Calculated properties

1. Ti2GeC MAX phase, spin-orbit: if heavy: DFT-r2SCAN logarithmic mean energy of the phonons that couple in r2SCAN, with any correction for spin-orbit coupling 24.6 meV, London penetration depth without defects in r2SCAN, with any correction for spin-orbit coupling 49 nm, coherence length without defects in r2SCAN, with any correction for spin-orbit coupling 2860 nm, product of λ and the phonons' mean square energy in r2SCAN, with any correction for spin-orbit coupling 466 meV²